DFT results

holmium tritelluride (Cmcm, No. 63) by r2SCAN → superconducting transition temperature for μ* = 0.10 without 4f moments 2.5 K, superconducting transition temperature for μ* = 0.16 without 4f moments 1.1 K